First-principles data

GaNb(PO4)2(SO4) (space group Cc, monoclinic) was studied in r2SCAN meta-GGA, where its hole effective mass along c equals 3.5 mₑ and its hole eff. mass (b direction) equals 3.8 mₑ.
Within r²SCAN+U+rVV10, Ge3VCl9 (space group Cc, monoclinic) is found to have a V_zz at the V nucleus of -8.25 ×10²¹ V/m², an asymmetry parameter η of the V EFG tensor of 0.34, a magnitude of C_Q(V) of 10.4 MHz and a V NQR frequency ν_NQR (highest line) of 2.20 MHz.
MnCuZnP2 (space group Pmmn, orthorhombic) was studied in r²SCAN+rVV10, where its E_form equals -0.23 eV per atom.
Within DFT-LDA, GaSb3Se3Te3 (space group Pm, monoclinic) (remark: without LO-TO splitting) is found to have an ω_max(Γ) of 194 cm^-1.